DFT results

ordered AlSb0.5P0.5 (space group I-42d, no. 122), at T = 600 K
functional: r²SCAN+rVV10
phononic part of the thermal conductivity: 14 W/(m·K)
phonon thermal conductivity of the isotopically pure crystal: 14 W/(m·K)
lattice thermal conductivity κ_L for 100 nm grains: 5.1 W/(m·K)
phonon thermal diffusivity D_ph: 8.3 mm²/s
C_V/V: 1.64 MJ/(m³ K)
mode-heat-capacity-weighted average anharmonic linewidth as a percentage of frequency: 1.0

cubic KHgF3(110)/hexagonal BN(0001) stack
functional: r²SCAN+rVV10
interfacial work of separation: 0.28 J m-2
shortest film–substrate distance: 2.67 Å
interfacial dipole energy: 0.14 eV

CoY6As2 (space group Imm2, no. 44)
functional: DFT (r2SCAN)
ħω_p: 1.27 eV
root mean square (RMS) electron velocity on the Fermi surface: 1.82 ×10⁵ m/s
interconnect figure of merit ρλ: 61.6 ×10⁻¹⁶ Ω m²
minimum unscreened plasma frequency: 1.06 eV
largest intraband plasma frequency: 1.56 eV
ρ_0λ along the best axis: 41.1 ×10⁻¹⁶ Ω m²

BN, Ru hopping between interstitial positions, zinc-blende, +1 charge state, unpaired electrons: 1
functional: CCSD(T) embedded in RPA+
remark: this method missed its lab check
barrier to long-range migration in 3D: 2.25 eV